monoclinic NiFeSe₄ (P2₁/c) (at 300 kelvin) was studied in DFT (r2SCAN), where its median free path (heat carriers) equals 30 nm, its median speed (heat carriers) equals 2.6 km/s and its median lifetime (heat carriers) equals 12 ps. Within DFT (r2SCAN), rhombohedral YZrN₂ (R3̄m) is found to have a volume of 13.2 Å³/atom. Within r²SCAN+rVV10, glassy Ta₂O₅-Al₂O₃ (41 mol% Al₂O₃, balance Ta₂O₅) (remark: a learned potential made the glass) is found to have a density of 6.261 g/cm³, a Young's modulus of 100.313 GPa, a mean coordination of the cations of 5.234, a mean bond length of 1.910 Å and a formation energy of -3.077 eV/atom. monoclinic SrPb₅S₆ (C2/m) was studied in optPBE-vdW, where its calculated smallest direct gap equals 1.197 eV. rhombohedral FrRb₂Ag₃As₂ (R3̄m) was studied in DFT (r2SCAN), where its volume equals 31.3 Å³/atom. Within DFT (r2SCAN), ThFeSi (P4/nmm) is found to have a formation energy of -0.51 eV/atom. Within DFT (r2SCAN), orthorhombic MgPtZn (Imma) is found to have a states at Fermi level with spin-orbit coupling of 0.31 per eV per atom and a cohesive energy with spin-orbit coupling of 3.44 eV/atom. Within r²SCAN with spin–orbit coupling, mobile holes (h⁺) in cubic neodymium nitride (NdN) (Fm3̄m) (remark: The undoped crystal's own electrons and holes change the coefficient by 10 μV/K or more up to 10¹⁹ per cm³ at 300 K, up to 10²⁰ at 600 K and up to 10²⁰ at 900 K, and the second set's often at heavier doping and lower temperature too. Those values, of which some even have their sign reversed, hang on the gap, and on giving electrons and holes the same relaxation time. r2SCAN usually makes a gap too narrow. In the DFT code and without spin-orbit coupling, HSE06 gives these bands a gap of 0.58 eV) is found to have a Seebeck coefficient at 600 K (doping 1e+18 per cm³) of -52 μV/K, a Seebeck coefficient at 600 K (doping 1e+19 per cm³) of 3 μV/K, a Seebeck coefficient at 600 K (doping 1e+20 per cm³) of 228 μV/K and a Seebeck coefficient at 600 K (doping 1e+21 per cm³) of 132 μV/K. trigonal BiSb₂Te₃ (P3̄m1) was studied in r²SCAN+rVV10, where its mean Bader basin volume (Bi) equals 27.2 Å³, its mean Bader basin volume (Sb) equals 29.6 Å³ and its mean Bader basin volume (Te) equals 37.7 Å³. monoclinic LiScAs₂O₇ (C2) was studied in DFT (r2SCAN) (remark: has imaginary modes), where its most imaginary phonon frequency equals -44 cm-1, its highest phonon frequency equals 1007 cm-1 and its highest longitudinal phonon frequency at gamma equals 1007 cm-1. tetragonal Th₄CmO₁₀ (I4/mmm) was studied in DFT (r2SCAN), where its mean electron effective mass equals 4.40 m_e. Within DFT (r2SCAN), monoclinic KNa₂Tl₃F₆ (C2/m) is found to have a quadrupole coupling size (Na) of 2.16 MHz and a highest NQR line (Na) of 1.21 MHz. Within DFT (r2SCAN), tetragonal YbRuRhGe₂ (I4̄m2) is found to have a unscreened plasma energy of free electrons of 3.66 eV, a least unscreened plasma energy over polarisations of 3.40 eV, a lowest plasmon of 14.88 eV, a sunlight absorbed by an opaque piece of 48 %, a daylight through a 10 nm film of 29 % and a width of hyperbolic range of 0.00 eV. Within HISS, a 2D sheet of CuV₂F₁₂ is found to have a calculated widest gap near the Fermi level of 5.086 eV, a calculated gap between filled and empty levels of 5.086 eV and a largest spin moment on one atom of 0.872 μB. orthorhombic Cu₅Ge (Cmmm) was studied in DFT (r2SCAN), where its bulk modulus equals 151 GPa. orthorhombic BaAl₄Te₇ (Pmn2₁) was studied in r²SCAN with spin–orbit coupling, where its valence spin splitting equals 0.00 meV, its valence spin splitting coefficient α equals 0.12 eV Å, its conduction spin splitting equals 0.00 meV and its conduction spin splitting coefficient α equals 0.18 eV Å. As measured, undoped SiC (4H, P63mc) has a band gap of 3.26 eV (below 5 K). Within DFT (PBEsol), W substituting for Si (site 1 of 2) in 4H-SiC (P63mc) (1 in 16) (remark: doubtful: the moment doesn't fit the electron count, so bands are partly filled on this k-mesh) is found to have a calculated widest gap near the Fermi level of 1.650 eV and a calculated gap between filled and empty levels of 0.000 eV. Within hybrid DFT (HSE06), triclinic Rb₄BeO₃ (P1̄) is found to have a calculated least direct gap of 3.14 eV and a calculated band gap with spin-orbit coupling of 3.14 eV. GaAlSSe2 (Cc) (-4.5% biaxial strain in the (001) plane) was studied in DFT (PBEsol), where its lowest optical phonon at the zone centre (negative if imaginary) equals 59.95 cm⁻¹. monoclinic Ni₁₁Pd₆Au₄ (C2/m) was studied in DFT (r2SCAN), where its volume equals 13.4 Å³/atom. As measured, CrCl3 (hexagonal) has a density of 2.87 g/cm³ (298 K). CrCl3 (C2/m) was studied in r²SCAN+U+rVV10, where its shear modulus equals 14.0 GPa, its Young's modulus equals 35.2 GPa, its Poisson ratio equals 0.26, its density equals 2.95 g/cm³, its hydrostatic bulk modulus equals 20.7 GPa and its universal anisotropy index equals 3.6. Within DFT (r2SCAN), K2Na4Be2O5 (P42/mnm) is found to have a hole mass (in the ab plane) of 6.6 m_e and a hole mass (along c) of 33 m_e. Within r²SCAN+rVV10, CsCdBrCl2 (P4/mmm) is found to have a volume of 30.0 Å³/atom. Within DFT (r2SCAN), orthorhombic ZnBe₅N₄ (Pmmn) is found to have a net magnetic moment of 0.00 μB/atom. Fm-3m Au(111) on R-3m Bi2Te2Se(0001), fit 2 was studied in r²SCAN+rVV10 (remark: this method failed a lab check: work of separation), where its work of separation equals 0.662 J/m². trigonal MgMnIrO₆ (P3̄1c) was studied in r²SCAN+U, where its sizes of spin moments (with spin-orbit coupling, Mn) equals 2.63 μB, its sizes of spin moments (with spin-orbit coupling, Ir) equals 0.71 μB and its sizes of spin moments (with spin-orbit coupling, O) equals 0.14 μB. orthorhombic YRh₂Ga₃ (Cmcm) was studied in DFT (r2SCAN), where its electrons per atom (filled shells, Ga 4p) equals 2.1 and its band centre from the Fermi level (filled shells, Ga 4p) equals -3.58 eV. When unstrained Ni3Sn4 (C2/m) is measured, the band gap is 0 eV (metallic, no gap). Ni3Sn4 (C2/m) (-1.2% uniaxial strain along [100]) was studied in hybrid DFT (HSE06), where its calculated band gap equals 0.00 eV. monoclinic TlAgOsCl₆ (C2) was studied in r²SCAN+rVV10, where its energy above hull equals 69 meV/atom, its cohesive energy equals 3.22 eV/atom, its density equals 4.90 g/cm³ and its formation energy with spin-orbit coupling equals -0.761 eV/atom. rhombohedral YSc₂Rh₄Zn (R3̄m) was studied in DFT (r2SCAN), where its resistivity times mean free path along worst axis equals 17.9 ×10⁻¹⁶ Ω m². Within DFT (r2SCAN), 2H-LiNbS₂ is found to have a bulk modulus of 86 GPa. Within DFT (r2SCAN), trigonal NaVIO₆ (P312) is found to have an electrons per atom (filled shells, V 3d) of 2.9, a band centre from the valence band top (filled shells, V 3d) of -3.70 eV, an electrons per atom (filled shells, I 5p) of 1.4, a band centre from the valence band top (filled shells, I 5p) of -7.71 eV, an electrons per atom (filled shells, O 2p) of 4.8 and a band centre from the valence band top (filled shells, O 2p) of -3.95 eV.